First-principles data

1. tetragonal CoGa2Al2 (space group P4mm, #99): DFT (r2SCAN) cell volume (Z = 1) 84.45 Å³, volume per atom 16.89 Å³
2. orthorhombic ordered Ba0.5Sr1.5NiO4 (space group Amm2, #38): PET-OMat-S (machine-learned potential) cell volume 391.7 Å³, number of atoms in the cell 28, volume per atom 13.99 Å³
3. CuCrZrSe4 (space group Imma): r2SCAN+rVV10 cell volume 604.8 Å³, number of atoms in the cell 28
4. orthorhombic Cd3V2O8 (space group Pmc21, #26): PBE+U cell volume (26 atoms) 384.5 Å³